compound & symmetry & system & functional & CO adsorption energy from a machine learning potential (structure relaxed with that potential, not DFT) [eV] \\
\hline
ScHf$_{2}$IrGeSi(010) surface & No. 63 & slab: large & learned potential, on a structure that it relaxed and DFT didn't & -0.63 \\